Simulation summary

1. tetragonal Cl1 Ir1 Te1 in P4$_2$/mmc, no. 131: r2SCAN+rVV10 net moment 0.00 μB/formula unit
2. L12 MnNi$_3$: GGA-PBEsol net moment 4.54 μB/formula unit
3. trigonal Be4 Ge1 Te5 in P3m1, no. 156: r2SCAN+rVV10 net moment 0.00 μB/formula unit
4. PdBr2 in Pnnm: r²SCAN net moment 0.00 μB/formula unit
5. tetragonal Cu1 K1 O2 in P4/mbm, no. 127: r2SCAN+U net moment 0.00 μB/formula unit
6. trigonal I1 Si1 Y2 in P$\bar{3}$m1, no. 164: r²SCAN net moment 0.00 μB/formula unit
7. tetragonal As1 Au1 Cu2 Te4 in I$\bar{4}$2m, no. 121: r2SCAN+rVV10 net moment 0.00 μB/formula unit
8. monoclinic Cl6 In1 Tl3 in C2/m, no. 12: HSEsol net moment 0.00 μB/formula unit